According to rev-vdW-DF2, rhombohedral BTeF (space group R3m, no. 160) has a C33 of 23.43 GPa, a C44 of 6.76 GPa and a νH of 0.198.
At the HSE06 hybrid DFT level, rhombohedral Cu₂AlGaO₄ (copper aluminum gallium oxide) (space group R-3m, no. 166) shows a C33 of 541.9 GPa, a C44 of 32.01 GPa, a νH of 0.321, a vL (polycrystal) of 6.903 km s⁻¹, a polycrystalline transverse sound velocity of 3.544 km s⁻¹ and a Debye temperature ΘD from the average sound velocity of 540.2 K.